First-principles data

Ca2AgAu3Ge4 (space group P-4m2) / r2SCAN meta-GGA / dip position in the reflection spectrum 490 nm / dip reflectance 38 %
Y3Cu4Zn2 (space group C2/m, No. 12) / r2SCAN meta-GGA / calculated bandgap 0.00 eV
BaSiN2 (space group Cmce, No. 64), Si-on-N antisite, 8f site at (0, 0.1, 0.42) / r²SCAN with HSE06 band edges (remark: further charges may be stable) / number of unpaired electrons (q = +3) 0.00 / number of unpaired electrons (q = +1) 2 / number of unpaired electrons (q = 0) 1 / number of unpaired electrons (q = -1) 0.00
CaCdBe2F8(001) (space group I-4, No. 82) / r2SCAN meta-GGA / γ_surf 0.54 J/m²